When Ba3In2WO9 (P-3m1) is calculated with DFT-HSE06, the minimum vertical separation between the two lowest conduction bands near the CBM (HSE06, up to 5 eV) is 0.14 eV.